DFT results

formula & space group & method & result \\
\hline
Hf2ZrNbSe8 & P-4m2 & DFT-PBEsol & volume of the conventional unit cell (12 atoms) 269.3 Å³ \\
Pt2Ag2Au5 & P-1 & DFT-r2SCAN & volume of the conventional unit cell (9 atoms) 151.7 Å³ \\
TiMoSi2 & Pmn21 & PET-OMat-S (machine-learned potential) & volume of the conventional unit cell 116.1 Å³; number of atoms in the cell 8 \\
ZrPtS4 & P2/c & PET-OMAD-S+D3(BJ) (machine-learned potential) & volume of the conventional unit cell 224.0 Å³; number of formula units Z 2 \\
hexagonal MgTi4AlC2 & P-6m2 & MACE-MPA-0 (machine-learned potential) & volume of the conventional unit cell 115.4 Å³; number of atoms in the cell 8 \\
monoclinic NbP2Se7 & C2/m & r2SCAN+rVV10 & volume of the conventional unit cell 1008 Å³; number of formula units Z 4; volume per atom 25.20 Å³ \\
cubic NaH & Fm-3m & MACE-MPA-0 (machine-learned potential) & volume of the conventional unit cell (Z = 4) 114.9 Å³; volume per atom 14.36 Å³ \\
rocksalt ScN & - & DFT-r2SCAN & volume of the conventional unit cell 91.04 Å³; number of formula units Z 4 \\
sulvanite-type Cu3TaSe4 & P-43m & DFT-r2SCAN & volume of the conventional unit cell (8 atoms) 182.0 Å³ \\
cubic BeCr2O4 & Fd-3m & DFT-r2SCAN & volume of the conventional unit cell (Z = 8) 492.2 Å³; volume per atom 8.790 Å³ \\
W4Tc & I4/mmm & DFT-r2SCAN & volume of the conventional unit cell 156.2 Å³; number of atoms in the cell 10 \\
ScFePd6 & Fm-3m & DFT-r2SCAN & volume of the conventional unit cell 481.3 Å³; number of atoms in the cell 32 \\
monoclinic Sr2HfZrO6 & Cm & DFT-r2SCAN & volume of the conventional unit cell 304.3 Å³; number of atoms in the cell 20; volume per atom 15.22 Å³ \\
monoclinic Rb2MnTiCl6 & C2/m & r2SCAN+U+rVV10 & volume of the conventional unit cell (20 atoms) 522.2 Å³ \\
In3GaAs4 & P-4m2 & PET-OMat-S (machine-learned potential) & volume of the conventional unit cell 225.2 Å³; number of formula units Z 1 \\
dolomite-type MgCdC2O6 & R-3 & DFT (LDA) & volume of the conventional unit cell (hexagonal axes) 301.6 Å³; number of formula units Z 3; volume per atom 10.05 Å³ \\
tetragonal Hf2GaSb3 & P-4m2 & r2SCAN+SOC & volume of the conventional unit cell 132.7 Å³; number of atoms in the cell 6 \\
orthorhombic CaLaPtSi3 & Fmmm & DFT-r2SCAN & volume of the conventional unit cell 1027 Å³; number of formula units Z 8; volume per atom 21.40 Å³ \\
monoclinic Ga(HF2)F2 & P2_1/c & r2SCAN+rVV10 & volume of the conventional unit cell (Z = 2) 131.9 Å³; volume per atom 10.99 Å³ \\
monoclinic AgTlO2 & C2/m & DFT-PBEsol & volume of the conventional unit cell 129.1 Å³; number of formula units Z 2 \\
cubic LaSn2TaO6 & Fm-3m & SevenNet-0 (machine-learned potential) & volume of the conventional unit cell (40 atoms) 650.3 Å³ \\
orthorhombic SrSn2Se5 & Cmcm & DFT-r2SCAN & volume of the conventional unit cell (Z = 4) 860.8 Å³ \\
orthorhombic LiSr2Ge3 & Fmmm & DFT-r2SCAN & volume of the conventional unit cell 1198 Å³; number of atoms in the cell 48 \\
tetragonal WReO6 & P4/mmm & DFT-PBEsol & volume of the conventional unit cell 108.6 Å³; number of formula units Z 1; volume per atom 13.58 Å³ \\